{"formula": "Y6SiTe3S2", "sg": "C2/m", "xc": "PET-OMat-S (machine-learned potential)", "volume of the unit cell (Z = 2) [Å³]": 620.2, "volume per atom [Å³]": 25.84}
{"formula": "ZrGa2", "sg": "Fd-3m", "xc": "r²SCAN", "volume of the unit cell (24 atoms) [Å³]": 407.8}